OsLiNa$_4$O$_6$ [C2/m]
functional: r2SCAN
conventional cell volume (24 atoms): 270.7 Å³

AlSrGeH [P3m1]
functional: r2SCAN
unit cell volume: 77.68 Å³
number of formula units Z: 1

LaBi2Cu2O4S2 [I4/mmm]
functional: r²SCAN+rVV10
volume of the conventional unit cell (Z = 2): 363.7 Å³

InB4N5 [Imm2]
functional: r2SCAN
conventional cell volume: 147.3 Å³
number of atoms in the cell: 20
volume per atom: 7.367 Å³

AuCuTe$_4$ [P2/c]
functional: r2SCAN
unit cell volume (12 atoms): 331.6 Å³

Ga$_3$Ta$_5$ [I4/mcm]
functional: PET-OMat-S (machine-learned potential)
cell volume (32 atoms): 541.6 Å³
volume per atom: 16.92 Å³

SnIn$_2$LiSr [I4mm]
functional: HSE06
unit cell volume (10 atoms): 267.5 Å³

Zn$_3$Pd$_8$P$_2$ [Cmmm]
functional: PET-OMAD-S (machine-learned potential)
remark: doubtful: it relaxed to a cell whose proportions differ from the given one's by over 8%
conventional cell volume (Z = 2): 384.8 Å³

Nb$_6$Al$_6$MgO$_{18}$ [R-3]
functional: r2SCAN
volume of the unit cell (hexagonal axes, Z = 3): 1043 Å³

Ru$_3$WGe$_4$ [R3]
functional: r2SCAN
unit cell volume (hexagonal axes, 24 atoms): 349.8 Å³

magnesium hydride (MgH$_2$) [P-3m1]
functional: r²SCAN+rVV10
cell volume: 34.32 Å³
number of formula units Z: 1

PbInVCl6 [P312]
functional: r²SCAN+U+rVV10
unit cell volume: 266.2 Å³
number of formula units Z: 1

KLaTl2I6 [R3]
functional: MS1
cell volume (hexagonal axes): 1521 Å³
number of atoms in the cell: 30

W3TiS6Se2 [Imm2]
functional: rev-vdW-DF2
conventional cell volume: 455.7 Å³
number of atoms in the cell: 24
volume per atom: 18.99 Å³

Be$_2$Zr$_3$C$_4$ [R-3m]
functional: r2SCAN
unit cell volume (hexagonal axes, Z = 3): 299.2 Å³
volume per atom: 11.08 Å³

orthorhombic osmium diboride
functional: TPSS
volume of the conventional unit cell: 54.93 Å³
number of atoms in the cell: 6

CdCs$_2$IBr$_3$ [P2$_1$/m]
functional: r²SCAN+rVV10
unit cell volume: 579.3 Å³
number of formula units Z: 2

Sn$_5$GeS$_2$Se$_2$Te$_2$ [Cm]
functional: PBEsol
conventional cell volume: 628.5 Å³
number of atoms in the cell: 24
volume per atom: 26.19 Å³

GaZn$_2$Sc$_6$ [Immm]
functional: r2SCAN
unit cell volume (Z = 4): 759.2 Å³
volume per atom: 21.09 Å³

Pb3HgSe4 [P1]
functional: PET-OMAD-S (machine-learned potential)
unit cell volume: 445.5 Å³
number of atoms in the cell: 16
volume per atom: 27.84 Å³

Co$_4$NbTa [F-43m]
functional: r2SCAN
conventional cell volume (24 atoms): 309.8 Å³

ZnHg$_2$CdTe$_4$ [P3m1]
functional: r2SCAN
volume of the conventional unit cell: 269.5 Å³
number of formula units Z: 1

HgCuAgGeSe$_4$ [I-4]
functional: r2SCAN
volume of the unit cell (Z = 2): 397.0 Å³

Hf$_2$ThO$_6$ [P4$_2$/mnm]
functional: PBE
volume of the unit cell (18 atoms): 257.0 Å³

PdCoSn [P4/nmm]
functional: MACE-MPA-0 (machine-learned potential)
volume of the unit cell: 97.68 Å³
number of formula units Z: 2

RhCa$_2$ [I4/mcm]
functional: BEEF-vdW
cell volume (12 atoms): 318.9 Å³
volume per atom: 26.58 Å³

Cu$_3$TlSe$_2$ [C2/m]
functional: r²SCAN50
unit cell volume (24 atoms): 490.5 Å³

arsenic (As) [Cmce]
functional: vdW-DF2
cell volume V: 224.6 Å³
number of atoms in the cell: 8

HgAu$_4$Hf [C2/m]
functional: r2SCAN
remark: doubtful: it relaxed to a cell whose proportions differ from the given one's by over 8%
unit cell volume: 227.2 Å³
number of formula units Z: 2
volume per atom: 18.94 Å³

ZrBiCuS$_4$ [Imma]
functional: PET-OMat-S (machine-learned potential)
cell volume (28 atoms): 633.5 Å³

Li2CrO3 [P21/m]
functional: r²SCAN+U
cell volume V (36 atoms): 356.0 Å³

rock-salt magnesium sulphide [Fm-3m]
functional: rev-vdW-DF2
volume of the unit cell: 140.5 Å³
number of formula units Z: 4